DFT results

Compound, Symmetry, Functional, Result
Cu₂Ag₂Zn₃, "C2/m, no. 12", r2SCAN, stiffness coefficient c44 63.2 GPa; stiffness coefficient c55 32.5 GPa; stiffness coefficient c66 55.2 GPa; stiffness coefficient c15 -27.2 GPa; stiffness coefficient c25 -1.9 GPa; stiffness coefficient c35 24.0 GPa
Y₂Co₂Zn, "C2/c, no. 15", r2SCAN, stiffness coefficient c11 99.2 GPa; stiffness coefficient c12 44.5 GPa; stiffness coefficient c13 63.9 GPa; stiffness coefficient c22 99.9 GPa; stiffness coefficient c23 64.0 GPa; stiffness coefficient c33 127 GPa
C₁₂H₁₀N₂S₂Sn, "P-1, no. 2", r2SCAN+rVV10, stiffness coefficient c44 5.1 GPa; stiffness coefficient c55 6.0 GPa; stiffness coefficient c66 5.8 GPa; stiffness coefficient c14 -1.7 GPa; stiffness coefficient c15 0.2 GPa; stiffness coefficient c16 -1.8 GPa
Ag₃ZnF₇, "Cm, no. 8", r2SCAN, stiffness coefficient c46 0.2 GPa
La₈SnSb₃Te₄, "R-3m, no. 166", r2SCAN+rVV10, stiffness coefficient c11 98.2 GPa; stiffness coefficient c12 29.9 GPa; stiffness coefficient c13 44.4 GPa; stiffness coefficient c33 79.8 GPa; stiffness coefficient c44 48.8 GPa; stiffness coefficient c14 -21.4 GPa
SrCaCuGeSi₂, "Fmmm, no. 69", r2SCAN, stiffness coefficient c44 34.6 GPa; stiffness coefficient c55 66.8 GPa; stiffness coefficient c66 40.4 GPa
Sm₄MgRh, "F-43m, no. 216", r2SCAN, stiffness coefficient c11 82.3 GPa; stiffness coefficient c12 37.5 GPa; stiffness coefficient c44 25.5 GPa
BaCaAs₂O₇, "P-1, no. 2", r2SCAN, stiffness coefficient c45 1.7 GPa; stiffness coefficient c46 3.6 GPa; stiffness coefficient c56 -8.5 GPa
BaPdAl2, Cmcm, r2SCAN, stiffness coefficient c11 127 GPa; stiffness coefficient c12 29.3 GPa; stiffness coefficient c13 41.5 GPa; stiffness coefficient c22 72.9 GPa; stiffness coefficient c23 33.2 GPa; stiffness coefficient c33 101 GPa
SrLa₅Bi₆, "C2/m, no. 12", r2SCAN+rVV10, stiffness coefficient c44 37.7 GPa; stiffness coefficient c55 37.3 GPa; stiffness coefficient c66 25.3 GPa; stiffness coefficient c15 -17.3 GPa; stiffness coefficient c25 17.6 GPa; stiffness coefficient c35 -0.1 GPa
olivine Mn₂GeS₄, -, r2SCAN, stiffness coefficient c11 91.9 GPa; stiffness coefficient c12 39.0 GPa; stiffness coefficient c13 35.6 GPa; stiffness coefficient c22 91.9 GPa; stiffness coefficient c23 35.5 GPa; stiffness coefficient c33 142 GPa
KNdGeS4, P21, r2SCAN+rVV10 and r2SCAN, stiffness coefficient c44 9.8 GPa; stiffness coefficient c55 15.6 GPa; stiffness coefficient c66 16.0 GPa; stiffness coefficient c15 -9.9 GPa; stiffness coefficient c25 0.5 GPa; stiffness coefficient c35 0.4 GPa
CsB₉H₁₄, "P-1, no. 2", r2SCAN, stiffness coefficient c24 1.5 GPa; stiffness coefficient c25 -0.6 GPa; stiffness coefficient c26 -3.2 GPa; stiffness coefficient c34 -1.7 GPa; stiffness coefficient c35 0.0 GPa; stiffness coefficient c36 -1.0 GPa
Mg₄Pt₅Ga, "P4/mmm, no. 123", r2SCAN, stiffness coefficient c11 217 GPa; stiffness coefficient c12 96.7 GPa; stiffness coefficient c13 124 GPa; stiffness coefficient c33 180 GPa; stiffness coefficient c44 80.8 GPa; stiffness coefficient c66 63.7 GPa
Li₂SrTa₂O₇, "Cmcm, no. 63", r2SCAN, stiffness coefficient c44 141 GPa; stiffness coefficient c55 84.8 GPa; stiffness coefficient c66 86.7 GPa
Na₃In(PO₄)₂, "C2/m, no. 12", r2SCAN, stiffness coefficient c46 9.7 GPa